Simulation summary

Tm2Al3Si2 [C2/m], (010) surface, ending in Tm2Al3Si2 over Tm2Al3Si2 | r²SCAN | E_surf 1.4 J/m^2
(1 0 0)-oriented VW8 surface [I4/mmm], 18.8 Å film | r2SCAN+rVV10 | E_surf 4.7 J/m^2
(11-20)-oriented ordered Cs0.5K0.5CdSb surface [P-3m1], 7.2 Å film | r²SCAN | E_surf 0.4 J/m^2
(1 0 1)-oriented La3Ta2N5Se2 surface [I4/mmm], terminated by half a layer of La, with N beneath | r²SCAN | E_surf 1.1 J/m^2
Zr2Nb2C3 [R-3m], (11-20) surface, 6.4 Å film | MACE-MPA-0 (machine-learned potential) | E_surf 2.4 J/m^2
(0 1 0)-oriented BeGeP2 surface [Pna2_1] | r²SCAN | E_surf 1.0 J/m^2
(0001)-oriented YGe2Si6O surface [R-3m] | r²SCAN | E_surf 1.1 J/m^2
(1 1 0)-oriented Nb4NiGe surface [I422], no spin | r²SCAN | E_surf 2.6 J/m^2
(22-43)-oriented C40 titanium disilicide surface | r²SCAN | E_surf 1.9 J/m^2
(0001)-oriented Li2Ni3Zn4 surface [P-3m1], no spin | r²SCAN | E_surf 1.2 J/m^2
(0 1 0)-oriented BaHOCl surface [Pnma], 11.9 Å film | GGA-PBEsol | E_surf 0.3 J/m^2
rock-salt SnP [Fm-3m], (110) surface, ending in half a plane of SnP over SnP | r²SCAN | E_surf 0.6 J/m^2
(1 1 1)-oriented Nb3Mo surface [Fm-3m] | r²SCAN | E_surf 2.7 J/m^2
(11-23)-oriented CaNi3(CO3)4 surface [R32] | r2SCAN+U | E_surf 0.8 J/m^2
(0 0 1)-oriented CsBi2Br7 surface [P-1], Br-terminated, with Br and Bi beneath | r2SCAN+rVV10 | E_surf 0.3 J/m^2
(1 0 -1)-oriented InPSe2S2 surface [C2], terminated by half a layer of Se, with S beneath | r2SCAN+rVV10 | E_surf 0.4 J/m^2
(1 0 0)-oriented Ti6Rh7Al16 surface [Fm-3m], terminated by half a layer of Rh, with Ti beneath | r²SCAN | E_surf 2.0 J/m^2
ZrNb3Fe8 [P-4m2], (110) surface | r²SCAN | E_surf 2.7 J/m^2
Sc2(SeO3)2(SeO4) [P2_1/c], (1 0 -2) face | r2SCAN+rVV10 | E_surf 0.6 J/m^2
(10-11)-oriented PdCu2Be3 surface [P-3m1] | r²SCAN | E_surf 2.0 J/m^2
BaBiO(BO3) [Pnma], (1 0 1) face | r²SCAN | E_surf 0.3 J/m^2
(11-20)-oriented WTiSi2C4 surface [P3m1], 6.3 Å film | r²SCAN | E_surf 2.2 J/m^2
(1 1 0)-oriented Mn2NiAl3 surface [P4/mmm], 7.8 Å film | DFT-LDA (remark: doubtful: it includes the strain energy of another functional's geometry) | E_surf 2.4 J/m^2
(0001)-oriented OsBeGe surface [P3_112] | r²SCAN | E_surf 2.0 J/m^2
(10-10)-oriented NiAs-type IrSn surface [P6_3/mmc], Sn-terminated, with 2 Ir beneath | r²SCAN | E_surf 1.3 J/m^2
(0001)-oriented CdCl2-type nickelous iodide surface [R-3m], I-terminated, with Ni beneath | r2SCAN+U+rVV10 | E_surf 0.1 J/m^2
Nb2Ni3Ga [P63/mmc], (11-21) surface | r²SCAN | E_surf 2.5 J/m^2
ScAg3Hg2 [P21/m], (20-1) surface | r²SCAN | E_surf 0.9 J/m^2
(1 -1 0)-oriented ordered LaGa1.5Al0.5N3 surface [P1] | GGA-PBEsol | E_surf 1.3 J/m^2
Mn3Ni [P63/mmc], (0001) surface, ending in Mn3Ni over Mn3Ni | r²SCAN | E_surf 1.8 J/m^2
(11-21)-oriented YNb3O6 surface [P6_322] | r²SCAN (remark: may be polar) | E_surf 2.0 J/m^2
(2 1 1)-oriented MgTiPt2 surface [Pmmn] | r²SCAN | E_surf 1.5 J/m^2